At the r2SCAN+rVV10 level, Ba2YMg2Bi4 (C2/m, no. 12) shows an average QTAIM charge of Ba of 1.28 e, an average QTAIM charge of Y of 1.68 e, an average QTAIM charge of Mg of 1.49 e and an average QTAIM charge of Bi of -1.81 e.
At the EAM (force field) level, ZrTaAg (P4/nmm, no. 129) shows a lowest optical-branch frequency at the BZ center (negative for an imaginary mode) of 72.49 cm-1.
At the r²SCAN level, LuB3 (Pmma, no. 51) shows a mean atomic volume of 10.0 A^3/atom.
At the HSE06 with spin–orbit coupling level, free carriers (electrons) in Mg2Pt3O8 (C2/m, no. 12) shows a Seebeck coefficient α for a doping density of 1e+18/cm³ at 900 K of -778 μV/K, a Seebeck coefficient α for a doping density of 1e+19/cm³ at 900 K of -580 μV/K, a Seebeck coefficient α for a doping density of 1e+20/cm³ at 900 K of -382 μV/K and a Seebeck coefficient α for a doping density of 1e+21/cm³ at 900 K of -183 μV/K.
At the r2SCAN with HSE06 band edges level, a Sr monovacancy (V_Sr) in BaSr2MgSi2O8 (P-3m1, no. 164) (remark: further charges may be stable) shows a PL FWHM (300 K, electron capture, initial charge -1) of 0.84 eV.
At the r²SCAN level, Ca6N3Br2Cl (P-3m1) shows a C11 of 132 GPa, a C12 of 37.6 GPa, a C13 of 28.2 GPa, a C33 of 112 GPa, a C44 of 34.6 GPa and a C14 of -4.5 GPa.
At the HSE06+D3 level, Br3F (Cmc21) (at 2 GPa) shows a mean atomic volume of 25.5 A^3/atom.
At the r²SCAN level, a Mn-for-vanadium substitution (Mn_V) in HfTi3VN5 (R3m, no. 160) (on 1 of 4 sublattice sites) shows a spin polarization ratio near the Fermi energy of 15.78 % and a maximum atom-resolved spin moment of 3.961 μB.
At the r2SCAN+U level, KLiMnO2 (C2/m, no. 12) shows a m_e* (4° from [10−1]) of 0.48 m0, a conduction-band effective mass along b of 0.51 m0 and an electron m* at 21° relative to the a–b plane normal of 0.53 m0.
According to MACE-MPA-0+D3(BJ) (machine-learned potential), Cd3Zn4Se7 (R3m, no. 160) (under biaxial strain of -1% in the (0001) plane) (remark: without LO-TO splitting) has a highest-frequency Γ mode without LO–TO splitting of 233 cm-1.
According to r²SCAN, L21 Ni2HfAl has a density of 9.72 g cm⁻³, an E_compound − E_competing phases of 17 meV/atom, a cohesion energy of 5.45 eV/atom and a density of states at the Fermi level of 0.67 per eV per atom.
At the r2SCAN and r2SCAN+rVV10 level, CaIn2Se4 (Cccm) shows a high-frequency relative permittivity of 6.75, an ionic contribution to the dielectric constant of 6.99, a refraction index of 2.60, a birefringence magnitude of 0.409, a sub-bandgap reflectance of 0.197 and an electronic contribution to the polarizability of 30.0 Å³ per formula unit.